PBEsol+DMFT at 600 K with a fixed double counting gives Ge4La3Pd7 (space group No. 12) a proportion of states on the magnetic ions at the poorer edge of the DMFT band gap, defined as 0 if the gap is absent or set by a broad band of 0.00 %.